{"formula": "GaTi₂V", "sg": "P4/mmm", "xc": "DFT (r2SCAN)", "unit cell volume [Å³]": 62.48, "number of atoms in the cell": 4}
{"formula": "AsLi₂S₃SeTl", "sg": "Cm", "xc": "hybrid DFT (HSE06)", "unit cell volume (Z = 2) [Å³]": 376.9}
{"formula": "Ba2CdAs2", "sg": "Cmc21", "xc": "DFT (PBEsol)", "unit cell volume (Z = 4) [Å³]": 628.6}
{"formula": "CaMg₃N₆Nb₂", "sg": "P1", "xc": "SevenNet-0 (machine-learned potential)", "unit cell volume [Å³]": 161.4, "number of atoms in the cell": 12, "volume per atom [Å³]": 13.45}
{"formula": "Al₁₀NbW", "sg": "P312", "xc": "MACE-MPA-0 (machine-learned potential)", "unit cell volume (Z = 1) [Å³]": 185.1}
{"formula": "Ag₂AuSn₄", "sg": "C2/m", "xc": "DFT (PBEsol)", "unit cell volume (Z = 2) [Å³]": 318.5, "volume per atom [Å³]": 22.75}
{"formula": "MoO₃·2H₂O", "sg": "P2₁", "xc": "r²SCAN+rVV10", "unit cell volume (Z = 2) [Å³]": 187.6}
{"formula": "ScSi₄Sr", "sg": "I4̄m2", "xc": "DFT (r2SCAN)", "unit cell volume [Å³]": 241.7, "number of atoms in the cell": 12, "volume per atom [Å³]": 20.14}
{"formula": "CaSeSnTe", "sg": "Pmm2", "xc": "OFR2", "unit cell volume [Å³]": 117.0, "number of formula units Z": 1}
{"formula": "AsCoMo", "sg": "Pnma", "xc": "DFT (r2SCAN)", "unit cell volume (Z = 4) [Å³]": 159.4}
{"formula": "BDyPtRh₂", "sg": "P4/mmm", "xc": "PBEsol+U", "unit cell volume [Å³]": 73.18, "number of formula units Z": 1}
{"formula": "PaPo₃Tl₂", "sg": "C2/m", "xc": "r²SCAN+rVV10", "unit cell volume (24 atoms) [Å³]": 905.0}
{"formula": "BaCaGe₂Zn₂", "sg": "P3̄m1", "xc": "HSEsol", "unit cell volume [Å³]": 142.8, "number of formula units Z": 1}
{"formula": "Al₂At₂SeTe", "sg": "P1̄", "xc": "r²SCAN+D3(BJ)", "unit cell volume [Å³]": 433.8, "number of formula units Z": 2}
{"formula": "wulfenite (lead molybdate)", "sg": "I4₁/a", "xc": "PET-OMat-S (machine-learned potential)", "unit cell volume (Z = 4) [Å³]": 372.3}
{"formula": "AsLaRu₂Si", "sg": "I4mm", "xc": "DFT (PBEsol)", "unit cell volume (Z = 2) [Å³]": 176.9}
{"formula": "GeMo₂", "sg": "P4/nmm", "xc": "DFT (r2SCAN)", "unit cell volume (Z = 2) [Å³]": 93.76}
{"formula": "CsC2", "sg": "I4/mmm", "xc": "WC", "unit cell volume (6 atoms) [Å³]": 165.9}
{"formula": "zircon-type ZrSiO₄", "xc": "MACE-MPA-0 (machine-learned potential)", "unit cell volume (Z = 4) [Å³]": 272.6, "volume per atom [Å³]": 11.36}
{"formula": "CaCl₆Cs₂Yb", "sg": "Fm3̄m", "xc": "r²SCAN+rVV10", "unit cell volume (Z = 4) [Å³]": 1234}
{"formula": "B2 PdAl", "sg": "Pm-3m", "xc": "WC", "unit cell volume [Å³]": 28.59, "number of formula units Z": 1}
{"formula": "wurtzite mercury selenide", "sg": "P6₃mc", "xc": "PBE+D3", "unit cell volume (4 atoms) [Å³]": 118.7}
{"formula": "Pd₆VZr", "sg": "P4/mmm", "xc": "DFT (r2SCAN)", "unit cell volume [Å³]": 122.7, "number of formula units Z": 1}
{"formula": "MgMnCl4", "sg": "P2/m", "xc": "DFT (LDA)", "unit cell volume [Å³]": 123.7, "number of atoms in the cell": 6}
{"formula": "Pb₄S₃Se₂Sr", "sg": "Immm", "xc": "r²SCAN+rVV10+SOC", "unit cell volume (Z = 2) [Å³]": 549.9}
{"formula": "Ni₂ScSi₂", "sg": "I4/mmm", "xc": "DFT (r2SCAN)", "unit cell volume (Z = 2) [Å³]": 137.1}
{"formula": "AlCo₂Cu", "sg": "P4mm", "xc": "PET-OMat-S (machine-learned potential)", "unit cell volume (4 atoms) [Å³]": 47.15}
{"formula": "Rb2KPdCl5F", "sg": "Cm", "xc": "hybrid DFT (HSE06)", "unit cell volume [Å³]": 560.9, "number of atoms in the cell": 20}
{"formula": "C₁₂H₁₃N₂O₈V", "sg": "P1̄", "xc": "r²SCAN+rVV10", "unit cell volume [Å³]": 683.3, "number of formula units Z": 2}
{"formula": "Br₂Cl₂MnZn", "sg": "C2/m", "xc": "rVV10", "unit cell volume (Z = 2) [Å³]": 294.6, "volume per atom [Å³]": 24.55}
{"formula": "SSe₃Zn₄", "sg": "P3m1", "xc": "r²SCAN+SOC", "unit cell volume [Å³]": 175.5, "number of atoms in the cell": 8}
{"formula": "Hf₂Te₃", "sg": "P6₃/mmc", "xc": "rev-vdW-DF2", "unit cell volume (10 atoms) [Å³]": 268.5}